Formula  Space group  System  Method  Remark  Result
Nb8O3(PO4)(P2O7)7  P1  -  hybrid DFT (HSE06)  -  calculated minimum direct energy gap 1.32 eV
ordered Mo0.5W1.5IrCu  C222  -  hybrid DFT (HSE06)  -  heat of formation 0.19 eV/atom
LiNpSe2  R-3m  -  r2SCAN shifted to the HSE06 gap  -  calculated excess of the optical onset over the energy gap 0.45 eV; optical absorption edge at 10 μm⁻¹ (direct transitions only) 1.73 eV; theoretical maximum power conversion efficiency of a 0.5 μm thick solar cell from direct absorption 19.9 %
fersmite (CaNb2O6)  -  (3 1 1) surface plane  r2SCAN+rVV10  -  specific surface energy 1.16 J/m²
NaZn2(HPO4)(PO4)  P-1  holes  r2SCAN with spin–orbit coupling  The holes are so heavy that they may hop rather than move in bands, which the calculation assumes  Seebeck coefficient α for a doping density of 1e+18/cm³ at 600 K 786 μV/K; Seebeck coefficient α for a doping density of 1e+19/cm³ at 600 K 588 μV/K; Seebeck coefficient α for a doping density of 1e+20/cm³ at 600 K 390 μV/K; Seebeck coefficient α for a doping density of 1e+21/cm³ at 600 K 191 μV/K
CrNi2Pd6  C2/m  -  DFT (r2SCAN)  -  volume magnetization μ0M 0.058 T; P(EF) 70 %
V2GaB  P63/mmc  -  PBEsol+DMFT  -  calculated bandgap energy 0.00 eV
CaInBr3 (0 4 1)  Cmcm  -  r2SCAN+rVV10  -  specific surface energy 0.25 J/m²
CuYCl4  I-4  -  DFT (r2SCAN)  -  softest optical mode frequency at q = 0 (negative if unstable) 49.88 cm-1; average high-frequency dielectric constant 3.137; directionally averaged long-wavelength refractive index 1.771
CuNbO3  P21/c  conduction electrons  r2SCAN with spin–orbit coupling  The undoped crystal's own electrons and holes change the coefficient by 10 μV/K or more up to 10¹⁸ per cm³ at 600 K and up to 10¹⁹ at 900 K, and the second set's often at heavier doping and lower temperature too. Those values hang on the gap, and on giving electrons and holes the same relaxation time. r2SCAN usually makes a gap too narrow. HSE06 gives these bands a gap of 1.80 eV  Seebeck coefficient α for a doping density of 1e+18/cm³ at 300 K -552 μV/K; Seebeck coefficient α for a doping density of 1e+19/cm³ at 300 K -356 μV/K; Seebeck coefficient α for a doping density of 1e+20/cm³ at 300 K -176 μV/K; Seebeck coefficient α for a doping density of 1e+21/cm³ at 300 K -82 μV/K
Ti3Se4  C2/m  -0.75% uniaxial strain along [001]  PET-OMat-S (machine-learned potential)  -  E_strain 0.242 meV per atom; uniaxial stress σ (positive in tension) -0.508 GPa
TaAs  I41md  -  DFT (r2SCAN)  metallic, and in good metals electrons carry most of the heat  bulk modulus divided by modulus of rigidity 1.80; longitudinal speed of sound 5.17 km s⁻¹; transverse elastic wave velocity vt 2.92 km s⁻¹; Debye sound velocity vD 3.25 km s⁻¹; Debye temperature (ΘD) 374 K; κL,min 0.91 W/m·K
AgSeF6  P312  -  DFT (r2SCAN)  has imaginary modes; without LO-TO splitting  highest-frequency Γ mode without LO–TO splitting 452 cm-1
Hf2TaRu5B2  P4/mbm  -  DFT (r2SCAN)  -  size of the Ta NMR quadrupolar coupling CQ 203 MHz; Ta NQR frequency ν_NQR (highest line) 43.5 MHz; zz component of the B electric-field-gradient tensor in its principal axis system 0.03 ×10²¹ V/m²
Al(111)/BaMg2P2(0001)  -  -  r2SCAN+rVV10  this method failed a lab check: work of separation  work of separation W_sep 0.876 J/m²
CrPt5  P-62m  -  DFT (r2SCAN)  -  abs(m_spin) on Cr (SOC) 3.14 μB
ordered In0.2Ga0.8P0.6Sb0.4  Imm2  +0.8% uniaxial strain along [001]  DFT (PBEsol)  -  calculated bandgap energy 0.00 eV
FrTl2Cl3  I4/mmm  neutral Tl-on-Fr antisite, 30-atom cell  DFT (LDA)  -  calculated largest energy gap near the Fermi level 2.887 eV; calculated electronic gap between occupied and empty levels 2.887 eV
Ba2CdUS6  C2/m  -  r2SCAN+rVV10  -  energy above the convex hull 17 meV per atom; atomisation energy per atom 4.75 eV/atom; calculated density 5.21 g/cm3; formation energy with SOC -1.743 eV/atom
CsZnCoH6  P312  at 3 GPa  vdW-DF3-opt1  -  mean atomic volume 11.0 A^3/atom
W3MoS8  P-6m2  -  r2SCAN with spin–orbit coupling  The undoped crystal's own electrons and holes change the coefficient by 10 μV/K or more up to 10¹⁸ per cm³ at 900 K, and the second set's often at heavier doping and lower temperature too. Those values hang on the gap, and on giving electrons and holes the same relaxation time. r2SCAN usually makes a gap too narrow  intrinsic Seebeck coefficient at 600 K with DOS scattering 355 μV/K; intrinsic Seebeck coefficient at 900 K with DOS scattering 333 μV/K
BaCa3S4  Cmmm  P2/m order  hybrid DFT (HSE06)  -  a 8.354 Å; lattice parameter b 11.79 Å; cell length c 4.161 Å; calculated density 3.126 g/cm3; average nearest-neighbor distance 2.896 Å
C18H22Br4Hg2S2  P-1  -  r2SCAN+rVV10  -  effective mass of holes at 10° to the b-axis 2.7 m₀; hole effective mass along a direction 16° from [101] 5.2 m₀; hole mass 23° off the ab-plane normal 22 m₀
MgZrPd2  P4/mmm  -  DFT (r2SCAN)  -  D(E) averaged from about 0.4 eV below to about 0.4 eV above EF 0.681 states/eV per atom